Simulation summary

compound, symmetry, case, theory, remark, result
Sc2Zr2Rh3, "R-3m, No. 166", -, DFT-r2SCAN, -, colour CIELAB (L*) 75; colour CIELAB (a*) 1; colour CIELAB (b*) 11; colour CIELAB (C*) 11
BaCu2BiSb, "P4/nmm, No. 129", -, r2SCAN+rVV10, -, states at Fermi level with spin-orbit coupling 0.35 per eV per atom
Mo2RhPt, "Pmm2, No. 25", -, DFT-r2SCAN, -, states at the Fermi level per eV per atom of its element (Mo 4d) 0.63; states at the Fermi level per eV per atom of its element (Rh 4d) 0.38; states at the Fermi level per eV per atom of its element (Pt 5d) 0.24
MgAg9In2, "P4/mmm, No. 123", -, DFT-r2SCAN, -, mean Bader charge (Mg) 1.57 e; mean Bader charge (Ag) -0.27 e; mean Bader charge (In) 0.43 e
Ag2MgIn4Te4Se4, P-42m, -, r2SCAN+D4, -, volume 31.1 Å³/atom
RbBiGeO4, "P21/m, No. 11", -, DFT-r2SCAN, -, energy above hull 25 meV/atom; cohesive energy 4.28 eV/atom; density 5.41 g/cm³; formation energy with spin-orbit coupling -1.606 eV/atom
LaTa3O9, "Pnma, No. 62", at 300 K, DFT-r2SCAN, -, median speed (heat carriers along the worst direction) 1.6 km/s
Ta2CrMn2V, "C2/m, No. 12", -, DFT-r2SCAN, doubtful, lowest optical phonon at the zone centre (negative if imaginary) 144.2 cm⁻¹
Ca2Pd3GaSi4, "P-4m2, No. 115", -, DFT-r2SCAN, -, absorption of a small sphere in water (400 to 700 nm) 24 μm²/μm³; absorption of a small sphere in water (700 to 1350 nm) 5.9 μm²/μm³
CuTaS3, "Pnma, No. 62", at 300 K, DFT-r2SCAN, -, lattice thermal conductivity within one 100 nm grain (a) 1.6 W/(m K); lattice thermal conductivity within one 100 nm grain (b) 8.3 W/(m K); lattice thermal conductivity within one 100 nm grain (c) 1.6 W/(m K)
RbCrIO6, "C2, No. 5", -, DFT-r2SCAN, -, field gradient Vzz (Rb) -6.40 ×10²¹ V/m²; field gradient's asymmetry (Rb) 0.13; quadrupole coupling size (Rb) 20.7 MHz; highest NQR line (Rb) 10.4 MHz; field gradient Vzz (Cr) -7.12 ×10²¹ V/m²; field gradient's asymmetry (Cr) 0.01
Ag3AsS4, Pmn21, interstitial Ag, r2SCAN with HSE06 band edges, further charges may be stable, transition level above valence band (+1/-1) 1.21 eV; transition level below conduction band (+1/-1) 0.35 eV
LaHf2Ni, "P4/mmm, No. 123", -, DFT-HSE06, -, volume 21.7 Å³/atom
MgPdAg, "Cm, No. 8", -, DFT-r2SCAN, -, unscreened plasma energy of free electrons 6.52 eV; least unscreened plasma energy over polarisations 5.12 eV; plasmonic quality −ε1/ε2 at 633 nm 0.94; sunlight absorbed by an opaque piece 28 %; daylight through a 10 nm film 38 %; width of hyperbolic range 0.00 eV
Pd3AgCu2, "P4/mmm, No. 123", -, DFT-PBEsol, -, energy of formation -0.07 eV/atom
BaCu4P2, "Cmmm, No. 65", -, DFT-HSE06, -, calculated band gap 0.00 eV
K2ZrGe2O7, C2/c, (001) surface, r2SCAN+rVV10, -, surface energy 1.20 J/m2
ordered La2Ga0.5Al0.5, "C2/m, No. 12", -, DFT-r2SCAN, -, bulk modulus 36 GPa
La2Rh3CuP4, P-4m2, -, DFT-r2SCAN, -, shear modulus 63.6 GPa; Young's modulus 167 GPa; Poisson ratio 0.31; density 7.56 g/cm³; hydrostatic bulk modulus 146 GPa; universal anisotropy index 0.20
NaLaEuH6, P3, -, r2SCAN shifted to the HSE06 gap, -, refractive index at long wavelengths 2.18; electronic permittivity 4.73; refractive index at 589 nm 2.46; birefringence at long wavelengths 0.008; birefringence at 589 nm 0.271; onset of direct absorption at 1 per μm 1.80 eV
Cu2CdSnTe2.5S1.5, "I-42m, No. 121", chemically disordered alloy, r2SCAN+rVV10, -, mixing energy 28.9 meV/atom; interaction parameter 0.246 eV per shared site; density 5.77 g/cm³; volume above Vegard's law -0.2 %
melt-quenched amorphous Ga40O60, -, Fe dopant on a Ga site (Fe_Ga), DFT-HSE06, this method failed its lab check; a learned potential made the glass, standard deviation over sites of the transition level above valence band (+1/0) 0.45 eV; standard deviation over sites of the transition level above valence band (0/-1) 0.31 eV
BaSr2ZrSn2O9, "P3m1, No. 156", -, DFT-PBEsol, -, lowest optical phonon at the zone centre (negative if imaginary) -123.2 cm⁻¹
Ti4AuC2As, "P-6m2, No. 187", "Li dopant on an Au site (Li_Au), 1 in 4", rMS-RPBEl, -, density of states within about 0.4 eV of the Fermi level 0.634 states/eV per atom